Task: estimate the r2SCAN result for Ca1 Ge1 Ni2 Si1 (space group I4mm).
Answer: ρλ along the worst axis 11.6 ×10⁻¹⁶ Ω m²

Q: What does r2SCAN give for EuZn5 (space group P6/mmm)?
A: The ρλ along the worst axis is 16.3 ×10⁻¹⁶ Ω m².